Calculated properties

At the a model fitted to full electron-phonon transport (PBEsol, on bands fitted to HSE06's, with spin-orbit coupling) level, CdBe3Te4 (I-42m) (carriers: holes) shows a best power factor with holes, as a mean over directions, by a model fitted to full matrix elements of 9.8 μW/(cm K²).